Simulation summary

wolframite-type scandium orthotantalate in P2/c by DD-r²SCANH with spin-orbit coupling => calculated band gap 6.6 eV
Fe3Ge2O8 in P21/c by r²SCAN+U => bulk modulus 141 GPa
V(110)–corundum-type Al2O3(01−12) interface by r²SCAN+rVV10 => spacing 1.85 Å
Rb3Nb3O6(BO3)2 in P31m by r2SCAN => quadrupole coupling size (Nb) 15.5 MHz, highest NQR line (Nb) 2.46 MHz, field gradient Vzz (B) 2.39 ×10²¹ V/m², field gradient's asymmetry (B) 0.00, quadrupole coupling size (B) 2.35 MHz, highest NQR line (B) 1.17 MHz